Computed values

Fe4CoGe (P4/mmm) by DFT (PBEsol) → incompressibility 218 GPa
Sr4LaO(BO3)3 (Cm) by r2SCAN meta-GGA → incompressibility 92 GPa